First-principles data

At the HSE06+D3 level, C₂N₂Te (space group Cmce, #64) shows a cell volume of 914.5 Å³, a number of formula units Z of 8 and a volume per atom of 22.86 Å³.
According to DFT-LDA, Ni (space group Fm-3m) has a cell volume of 40.34 Å³ and a number of atoms in the cell of 4.
At the r2SCAN meta-GGA level, Ce₂ONSe (space group P3m1, #156) shows a cell volume (5 atoms) of 95.85 Å³.
According to r2SCAN meta-GGA, La₂Mg₃Sn₂ (space group C2/m, #12) has a cell volume of 385.8 Å³ and a number of atoms in the cell of 14.
At the DFT-LDA level, CrSi (space group Pm-3m) shows a cell volume (2 atoms) of 22.46 Å³.
According to r2SCAN meta-GGA, cubic perovskite CsCaF3 (space group Pm-3m) has a cell volume (5 atoms) of 92.16 Å³.
At the DFT (PBE) level, NbRuC (space group P6̄2m, #189) shows a cell volume (Z = 3) of 106.4 Å³.
According to vdW-DF3-opt2, Ge₂SbTe₂ (space group R3m, #160) has a cell volume (hexagonal axes) of 843.9 Å³, a number of atoms in the cell of 30 and a volume per atom of 28.13 Å³.